Task: estimate the DFT-PBE result for B2 YCu.
Answer: cell volume (2 atoms) 42.19 Å³

Task: estimate the DFT-HSE06 result for CaScCuSe3 in P21/m.
Answer: cell volume (Z = 2) 266.1 Å³

Q: What does DFT-PBEsol give for orthorhombic BST50 in No. 44?
A: The cell volume is 246.3 Å³, the number of atoms in the cell is 20 and the volume per atom is 12.32 Å³.

Q: What does r²SCAN+rVV10 give for monoclinic rhenium(VII) oxide in No. 12?
A: The cell volume is 237.6 Å³ and the number of formula units Z is 2.

Task: estimate the r²SCAN+rVV10 result for tetragonal Mg2RhAgSb2 in No. 122.
Answer: cell volume 505.9 Å³ and number of atoms in the cell 24

Task: estimate the revTPSS result for cubic Ni2Zn3Ge in No. 227.
Answer: cell volume (96 atoms) 1224 Å³ and volume per atom 12.75 Å³

Q: What does SCAN give for δ-AuSn in P63/mmc?
A: The cell volume is 89.40 Å³, the number of atoms in the cell is 4 and the volume per atom is 22.35 Å³.

Q: What does r²SCAN+U+rVV10 give for PuTiI4 in C2/m?
A: The cell volume (12 atoms) is 452.4 Å³.